P63/mmc Nb2AlC(0001) on Fm-3m GeTe(111) was studied in r²SCAN+rVV10, where its shortest interatomic distance across the interface equals 2.68 Å and its dipole-induced potential shift at the interface equals 0.656 eV.

Within r²SCAN+rVV10, a neutral missing Bi atom in monoclinic Ti4CuBi2 (C2/c, No. 15) (supercell of 28 atoms) is found to have an average DOS within approximately ±0.4 eV of the Fermi level of 1.241 states/eV per atom.